First-principles data

- Cu₂CdSiS₄ (I4̄2m): BLYP cell volume V (16 atoms) 333.2 Å³